Q: What does PBEsol with spin–orbit coupling give for HfZr₂B₆ (P6/mmm)?
A: The ħω_p,a is 4.5 eV and the plasma energy along the c axis is 4.3 eV.

Task: estimate the HSE06+D3 result for NbSCl (P-3m1).
Answer: calculated band-gap energy 0.72 eV

Task: estimate the r2SCAN+rVV10 result for CdTe₂ (Pa-3).
Answer: modulus of rigidity (G) 18 GPa and Young modulus 47 GPa

Q: What does r2SCAN+rVV10 give for a tetragonal TiAl₃(001)/TaN(10-10) [P-6m2] junction?
A: The W_sep is 3.24 J/m^2, the closest atomic contact across the interface is 1.93 Å and the work function of TiAl₃ minus that of TaN is -1.18 eV.

Task: estimate the r2SCAN+rVV10 result for BaIr₂F₁₂ (P-1).
Answer: elastic stiffness constant C44 16.4 GPa, elastic stiffness constant C55 17.4 GPa, elastic stiffness constant C66 20.2 GPa, elastic stiffness constant C14 -2.9 GPa, elastic stiffness constant C15 2.3 GPa and elastic stiffness constant C16 -3.2 GPa

Q: What does r2SCAN meta-GGA give for ScRh₂CoB (P4/mmm)?
A: The formation enthalpy is -0.65 eV/atom.

Q: What does r2SCAN+rVV10 give for NaHf4C18S8 (P3m1)?
A: The barrier height for layer gliding is 0.10 meV/Å² and the barrier height for layer gliding (at the higher-barrier gap where there are two) is 0.10 meV/Å².

Task: estimate the RS-DDH result for chalcopyrite LiInSe₂.
Answer: calculated band-gap energy 2.86 eV
Experimentally, LiInSe2 (Pna21) has a band gap of 2.86 eV.

Task: estimate the r2SCAN+rVV10 result for Ga7AlSb8 (F-43m) (at 600 K).
Answer: 100 × F_cubic/F_harmonic at classical thermal displacements 24 and four-phonon percentage of the total scattering rate of heat-carrying phonons 32

Task: estimate the r2SCAN meta-GGA result for Ni₃Ir₂Si₅ (C2/m).
Answer: mean atomic volume 12.4 A^3/atom

Q: What does r2SCAN+rVV10 give for RbMgAsO4·6H2O (Pmn21)?
A: The b-axis hole effective mass is 7.5 m_e and the a-axis hole mass m_h,a is 48 m_e.

Task: estimate the r2SCAN meta-GGA result for Tl₄V₂O₇(0001) (P-3m1) (Tl-terminated, with 3 O beneath).
Answer: shift of the outer Tl atoms toward the vacuum, relative to the slab midplane 0.20 Å

Task: estimate the r2SCAN+rVV10 result for Rb₃NaU₂Se₆ (C2/m).
Answer: net spin moment 0.33 Bohr magnetons per atom

Q: What does r2SCAN+rVV10 give for C₉H₁₀N₄O (P-1)?
A: The K_0 is 15 GPa.

Q: What does a learned potential give for amorphous Al47Y41Si12 oxide?
A: The density ρ is 3.906 g/cc, the number density of atoms is 77.737 atoms/nm³ and the average coordination number of the cations is 5.218.

Q: What does r2SCAN meta-GGA give for VCrIrPt (Pmmm)?
A: The μ_0M_s is 0.31 T and the spin polarization ratio at the Fermi level is -38 %.